Simulation summary

* Hf3Ni4Bi4 in I-42m, #121, vacancy on the Bi sublattice (V_Bi), Wyckoff 4e, x = 0, y = 0, z = 0.27: r2SCAN with HSE06 band edges (remark: further charges may be stable) unpaired-electron count n_unp at a net charge of +1 0.00, unpaired-electron count n_unp at a net charge of 0 1